beta-Ga2O3 (C2/m), Be on Ga's site next to N on O's site by HSE06 (remark: Be_Ga–N_O(+6) has rearranged away from the named sites; the host may rearrange around Be_Ga–N_O(+6); Be_Ga–N_O(+6) may not be converged; Be_Ga–N_O(+4) has rearranged away from the named sites; Be_Ga–N_O(+4) may not be converged; the host may rearrange around Be_Ga–N_O(+4)) -> transition level (+6/+4) above E$_{v}$ 0.51 eV, transition level (+6/+4) below E$_{c}$ 3.67 eV
Ga$_{3}$Al$_{2}$BN$_{6}$ (P3m1) by PET-OMat-S (machine-learned potential) (remark: without LO-TO splitting) -> highest phonon wavenumber at q = 0 (without LO–TO splitting) 1095 cm-1
LiNi8O9 (R-3), double counting: following, bands: r2scan, kelvin: 600 by r²SCAN+DMFT at 600 K, paramagnetic, with an assumed rate for phonons -> dc resistivity ρ at T = 600 K (DMFT) 462 uOhm cm, Seebeck coefficient S at T = 600 K from dynamical mean-field theory 70 μV/K
La$_{3}$NiGeS$_{7}$ (P1) by r2SCAN -> single-crystal elastic constant C44 31.2 GPa, single-crystal elastic constant C55 30.3 GPa, single-crystal elastic constant C66 30.5 GPa, single-crystal elastic constant C14 0.1 GPa, single-crystal elastic constant C15 -0.1 GPa, single-crystal elastic constant C16 -0.3 GPa
rubidium cadmium trichloride (RbCdCl$_{3}$) (Pnma) by r²SCAN+rVV10 -> net magnetization 0.00 μ_B/atom
Sc$_{3}$FeC$_{4}$ (Immm) by r2SCAN -> minimum C–C interatomic distance 1.45 Å, d$_{NN}$(Fe–C) 2.08 Å, d$_{NN}$(Sc–C) 2.36 Å
MgZn$_{2}$Se$_{3}$ (Cc), antisite Se on the Zn sublattice, 4a site at x = 0.0, y = 0.42, z = 0.0, growth conditions giving the lowest defect formation energy by r²SCAN with HSE06 band edges -> defect formation energy at mid-gap 1.79 eV
Ti$_{0.56}$Ta$_{0.25}$Bi$_{0.19}$O$_{2.03}$ glass by r²SCAN+rVV10 (remark: a learned potential made the glass) -> mean Born effective charge (BEC) on bismuth atoms 4.59 e, mean Born effective charge (BEC) on oxygen atoms -2.64 e, mean Born effective charge (BEC) on tantalum atoms 6.42 e, mean Born effective charge (BEC) on titanium atoms 5.10 e
TlAuI$_{6}$ (C2/m) by optB88-vdW (remark: doubtful: it includes the strain energy of another functional's geometry) -> E$_{form}$ -0.52 eV atom⁻¹
Pd3Zn2Al (Cmmm) by PET-OMat-S (machine-learned potential) -> E$_{form}$ -0.67 eV atom⁻¹
Pd$_{3}$In$_{2}$Bi$_{2}$ (R$\bar{3}$m) by r²SCAN+rVV10 -> width of the hyperbolic frequency range 0.00 eV, average interband contribution to Im(ε) in the 800–2500 nm range 39
RhB (P63/mmc) by r2SCAN -> average Bader charge of Rh -0.09 e, average Bader charge of B 0.09 e
c-trizirconium tetranitride, +1% (001) biaxial strain by HSE06 -> calculated E$_{gap}$ 1.48 eV; vs measured: unstrained Zr3N4 (cubic Th3P4 type, I-43d): band gap 1.6 eV (direct; spectroscopy combined with theory, soft X-ray spectroscopy)
Ba$_{2}$NdBiO$_{6}$ (C2/m), p-type transport by r²SCAN with spin–orbit coupling -> thermopower at 300 K for a doping level of 1e+18 cm⁻³ 751 μV/K, thermopower at 300 K for a doping level of 1e+19 cm⁻³ 553 μV/K, thermopower at 300 K for a doping level of 1e+20 cm⁻³ 360 μV/K, thermopower at 300 K for a doping level of 1e+21 cm⁻³ 187 μV/K
Te$_{0.66}$Ge$_{0.18}$Ga$_{0.16}$ glass by r²SCAN with HSE06's shift (remark: a learned potential made the glass; this method failed a lab check: Tauc gap, between like materials) -> calculated Tauc optical gap 0.589 eV
SrAuSb (P6$_{3}$/mmc) by r²SCAN+rVV10 -> Sr-site V$_{zz}$ 0.19 ×10²¹ V/m², quadrupole asymmetry parameter for strontium 0.00, Sr quadrupolar coupling magnitude 1.41 MHz, highest nuclear quadrupole resonance frequency of strontium 0.236 MHz, Sb-site V$_{zz}$ -23.0 ×10²¹ V/m², quadrupole asymmetry parameter for antimony 0.00
Na$_{2}$PbGeBr$_{6}$ (R3), 3 GPa by SevenNet-l3i5 (machine-learned potential) -> average volume per atom 29.0 Å^3/atom
TiCoRh$_{4}$Zn$_{2}$ (P4/mmm) by r²SCAN with spin–orbit coupling -> μ$_{orb}$ of Co (spins ∥ c) 0.070 μB, orbital moment per Co atom (M ∥ a) 0.068 μB
ScTaS$_{4}$ (P2/m), atomically thin sheet, 1L by rev-vdW-DF2 -> cleaving energy 0.36 J/m^2
MoTeSe (R3m), 600 K by r²SCAN+rVV10 -> lattice thermal conductivity κ$_{L}$ 11 W m⁻¹ K⁻¹, κ$_{L}$ (isotopically pure) 11 W m⁻¹ K⁻¹, lattice thermal conductivity at a grain size of 100 nm 6.7 W m⁻¹ K⁻¹, lattice heat diffusivity 6.2 mm²/s, C$_{V}$ per unit volume 1.77 MJ/(m³ K), heat-capacity-weighted anharmonic phonon linewidth as a percentage of frequency 0.80
DyCoC$_{2}$ (Amm2) by r2SCAN -> bulk elastic modulus 184 GPa
Fe(BC$_{4}$N$_{4}$)$_{2}$·2H$_{2}$O (I$\bar{4}$2d) by r²SCAN+rVV10 -> effective density of states in the valence band at 300 K 2.1e+20 per cm³, separation of the two highest valence bands in the VBM spin channel 0.01 eV, energy separation between the spin-up and spin-down valence-band maxima 1.57 eV
Ba$_{2}$BiFeO$_{5}$ (Cmc2$_{1}$) by r²SCAN+U (remark: has imaginary modes; without LO-TO splitting) -> highest phonon wavenumber at q = 0 (without LO–TO splitting) 649 cm-1
Sr$_{4}$Ti$_{3}$IrO$_{12}$ (P4/m), (110) face, outermost layer 2 O, subsurface Ti$_{3}$IrO$_{4}$, from the bulk band edges by HSE06 -> surface electron affinity χ 4.59 eV